First-principles data

| Formula | Space group | Theory | Result |
|---|---|---|---|
| orthorhombic CsSc3HfGeN3 | Cmcm | PBEsol | unit cell volume (36 atoms) 641.9 Å³; volume per atom 17.83 Å³ |
| rhombohedral Na2BiSbO6 | R3 | r2SCAN | volume of the conventional unit cell (hexagonal axes, 30 atoms) 408.0 Å³; volume per atom 13.60 Å³ |
| B19 MoRh | - | WC | volume of the conventional unit cell (Z = 2) 57.69 Å³ |
| MgLaAl2 | P4/mmm | HSE06 | volume of the unit cell (4 atoms) 94.56 Å³; volume per atom 23.64 Å³ |
| rhombohedral thallium iron oxide Tl3Fe5O10 | R3 | r2SCAN+U | unit-cell volume (hexagonal axes) 691.2 Å³; number of formula units Z 3 |
| BaAu2InSe4 | I222 | r2SCAN+rVV10 | unit-cell volume 429.1 Å³; number of formula units Z 2 |
| hexagonal Ba4Ir2AuZn intermetallic | P-6m2 | PBEsol | cell volume (Z = 1) 288.9 Å³ |
| triclinic BaPd(IO3)4 | P1 | PBEsol | unit cell volume (Z = 1) 290.5 Å³; volume per atom 16.14 Å³ |
| orthorhombic MgNiSi2O6 | Pbca | r2SCAN+U | unit cell volume 829.6 Å³; number of atoms in the cell 80 |
| monoclinic lithium thallium oxide Li5TlO4 | P2/m | WC | unit cell volume (Z = 1) 98.73 Å³ |
| SnZn2O3 | I-4m2 | MACE-MPA-0 (machine-learned potential) | volume of the conventional unit cell (12 atoms) 173.2 Å³ |
| trigonal Hf2NiCu3Ga2 intermetallic | P3m1 | r2SCAN | cell volume V 117.3 Å³; number of atoms in the cell 8; volume per atom 14.66 Å³ |